Within DFT-PBEsol, Ra₂Ba₄O in #21 is found to have a unit cell volume (Z = 2) of 770.1 Å³.
Within r²SCAN+rVV10, CsSbBr₆ in #15 is found to have a cell volume V (32 atoms) of 1072 Å³.
hafnium diselenide (HfSe₂) in #166 was studied in optB88-vdW, where its unit cell volume (hexagonal axes, Z = 3) equals 234.8 Å³.
Within r²SCAN+rVV10, Sc₃AsTe₃ in #221 is found to have a unit cell volume of 185.2 Å³ and a number of formula units Z of 1.
Within DFT-HSE06, Li₃Te₂ in #164 is found to have a volume of the unit cell (Z = 1) of 115.6 Å³.
Within DFT-PBEsol, β-platinum diiodide in #14 is found to have a volume of the unit cell of 381.8 Å³ and a number of atoms in the cell of 12.
SrGa₂Al₂ in #139 was studied in r²SCAN+rVV10, where its conventional cell volume equals 207.3 Å³ and its number of atoms in the cell equals 10.
Within DFT-PBEsol, La₂Pt₄InPb₃ in #115 is found to have a unit-cell volume of 234.8 Å³ and a number of atoms in the cell of 10.
Within DFT-PBE, Nb₄O₃ in #221 is found to have a conventional cell volume (Z = 1) of 85.40 Å³.
Within DFT-HSE06, barium platinate (BaPtO₃) in #194 is found to have a unit cell volume of 152.8 Å³, a number of formula units Z of 2 and a volume per atom of 15.28 Å³.
Within PET-OMAD-S (machine-learned potential), Pt₄Tl₂P₃I₃ in #156 is found to have a unit cell volume (Z = 1) of 273.6 Å³.
Within PET-MAD-S 1.6 (machine-learned potential), MgCdZnO₃ in #156 is found to have a volume of the conventional unit cell (6 atoms) of 79.02 Å³.